First-principles data

| crystal | space group | theory | result |
|---|---|---|---|
| barium yttrium palladium oxide (BaY2PdO5) | P4/mbm | r2SCAN meta-GGA | occupation n_2p per O atom 5.0; oxygen 2p band centre (filled states only, valence band top at zero) -2.58 eV |
| Y2PCl2 | P-3m1 | r2SCAN+rVV10 | occupation n_4d per Y atom 1.9; centroid of the occupied Y 4d PDOS (E_F = 0) -3.84 eV; occupation n_3p per P atom 3.9; centroid of the occupied P 3p PDOS (E_F = 0) -3.53 eV; occupation n_3p per Cl atom 5.4; centroid of the occupied Cl 3p PDOS (E_F = 0) -5.84 eV |
| yttrium palladium arsenide (YPd5As2) | Immm | r2SCAN meta-GGA | occupation n_4p per As atom 3.6; centroid of the occupied As 4p PDOS (E_F = 0) -4.64 eV |
| rubidium actinium manganese selenide (RbAcMnSe3) | P21/m | r2SCAN+rVV10 | occupation n_4p per Rb atom 6.0; rubidium 4p band centre (filled states only, valence band top at zero) -10.31 eV; occupation n_3d per Mn atom 5.4; manganese 3d band centre (filled states only, valence band top at zero) -2.56 eV; occupation n_6d per Ac atom 1.8; occupation n_5f per Ac atom 0.5 |